formula, symmetry, functional, remark, net moment [μB per formula unit]
Ba2Ir3O8, "C2/m, no. 12", DFT (r2SCAN), -, 0.00
Pb2ThO4, I4/mmm, r2SCAN+rVV10, -, 0.00
BeSi2B2, "I-42d, no. 122", DFT (r2SCAN), -, 0.00
hexagonal manganese antimonide, -, DFT (r2SCAN), -, 3.7
RhTeI, "C2/m, no. 12", r2SCAN+rVV10, -, 0.00
Pb5S4I2, "R-3m, no. 166", rev-vdW-DF2, -, 0.00
CuS2C2O6F6, "P-1, no. 2", HSE06+D3(BJ), other calculations of this phase find no net moment, 1.00
Cs2Ag2SnS4, "P2/c, no. 13", DFT (r2SCAN), -, 0.00